DFT results

Nd4O4S3 (Amm2, orthorhombic) | r2SCAN+rVV10 | V/N: 18.8 A^3/atom
GaPtMgCa (Cmc21, orthorhombic) | DFT-r2SCAN | avg. Bader charge (Ca): 1.36 e | avg. Bader charge (Mg): 1.42 e | avg. Bader charge (Pt): -2.32 e | avg. Bader charge (Ga): -0.46 e
ZnCdMgS3 (Cm, monoclinic) | DFT-r2SCAN | lowest zone-center optical phonon frequency (negative if imaginary): 66.21 cm-1 | average ε_∞: 4.814 | zero-frequency electronic refractive index (directional average): 2.194
amorphous Mo70Ge30 | DFT-r2SCAN (remark: a learned potential made the glass; some cells are partly ordered) | harmonic c_V at 500 K: 0.274 J g⁻¹ K⁻¹ | harmonic c_V at 600 K: 0.276 J g⁻¹ K⁻¹
V5RbSe8 (C2/m, monoclinic) | r2SCAN+rVV10 | ΔH_f: -1.08 eV/atom
Al3CuRh4 (R-3m, rhombohedral) | DFT-r2SCAN | elastic modulus c11: 368 GPa | elastic modulus c12: 147 GPa | elastic modulus c13: 131 GPa | elastic modulus c33: 377 GPa | elastic modulus c44: 99.8 GPa | elastic modulus c14: -21.2 GPa
Ni5Al2Ge (I4/mmm) | DFT-r2SCAN | width of the photon-energy range with hyperbolic dispersion: 0.00 eV | average imaginary part of the interband relative permittivity (800–2500 nm): 47
CaGeB2O6 (R-3, rhombohedral), V_O, optimal growth conditions for forming the defect | r2SCAN with HSE06 band edges | midgap formation energy: 2.46 eV
AlIn2Ir3 (P4/mmm, tetragonal) | DFT-r2SCAN | computed band gap: 0.00 eV
Ir3WTi4 (I4/mmm, tetragonal) | DFT-PBEsol | lowest zone-center optical phonon frequency (negative if imaginary): 101.6 cm-1 | ρ_ph(300 K) in the ab plane: 24.77 μΩ-cm | c-axis electron-phonon resistivity at 300 K: 36.87 μΩ-cm | electron-phonon coupling constant λ: 0.402 | electronic MFP λ_e (T = 300 K): 6.104 nm
BaAg3Al (Cmcm) | DFT-r2SCAN | shear modulus μ: 16.7 GPa | tensile modulus: 45.4 GPa | Poisson ratio (ν): 0.36 | volumetric mass density: 7.03 g cm⁻³ | bulk modulus under hydrostatic loading: 52.3 GPa | universal elastic anisotropy index: 1.4
Ga2ZnSr4 (I4/mmm, tetragonal) | DFT-r2SCAN | magnetic moment: 0.00 μB per atom
Ir2Ba2Ge2B (C2/m, monoclinic) | DFT-r2SCAN | elastic modulus c46: -0.4 GPa
MnAl2O4 (Imma), at 300 K | r2SCAN+U | force from third-order IFCs as % of that from second-order IFCs at classical thermal displacements: 14 | four-phonon scattering as a percentage of all scattering of heat-carrying phonons: 4 | Wigner coherence term as a percentage of total κ_L: 4
SrFr2F4 (I4/mmm, tetragonal) | DFT-r2SCAN | CBM effective mass: 0.42 m_e
Pt3RhTa4 (C2/m, monoclinic) | DFT-r2SCAN | volume-normalized absorption cross section of a small nanosphere in water (400–700 nm): 12 μm²/μm³ | volume-normalized absorption cross section of a small nanosphere in water (700–1350 nm): 5.2 μm²/μm³
Ca2PbSi3O9 (P-1) | r2SCAN+rVV10 | shear modulus μ: 42 GPa | tensile modulus: 108 GPa
a-In25.6Sn8.6Si3.4O62.4 | r2SCAN+rVV10 (remark: a learned potential made the glass) | harmonic c_V at 500 K: 0.440 J g⁻¹ K⁻¹ | harmonic c_V at 600 K: 0.455 J g⁻¹ K⁻¹
Ga4Cr2Sc (I4/mmm, tetragonal) | DFT-r2SCAN (remark: With all its spins parallel, the crystal lies 169 meV per spin above this order in r2SCAN, which is far less than in the model. So its spins don't follow the model, and none of these values can be relied on) | ⟨μ_spin(Cr)⟩ including induced moments: 2.8 Bohr magnetons
RbPO2F2 (Pnma, orthorhombic) | DFT-r2SCAN | avg. on-site spring constant k of Rb: 33 N/m | avg. on-site spring constant k of P: 1103 N/m | avg. on-site spring constant k of O: 385 N/m | avg. on-site spring constant k of F: 216 N/m
La2O2Te (101) (I4/mmm)/YPO4 (100) (I41/amd) | r2SCAN+rVV10 | work of separation: 0.688 J m⁻² | d_min (film–substrate): 2.16 Å | dipole-induced potential shift at the interface: -1.50 eV
MoW3Te8 (P-6m2, hexagonal) | r2SCAN and r2SCAN+rVV10 | highest polar LO phonon frequency: 293 cm-1
Mn3Fe2WP6O24 (P1, triclinic) | r2SCAN+U shifted to the HSE06 gap | long-wavelength index of refraction: 1.96 | ε_inf: 3.83 | n(589 nm): 1.76 | static electronic birefringence: 0.180 | Δn at 589 nm: 0.430 | photon energy hν at the 1 per micron onset of direct absorption: 1.63 eV
InHfY (P4/nmm, tetragonal) | DFT-r2SCAN | density of states at the Fermi level: 0.61 per eV per atom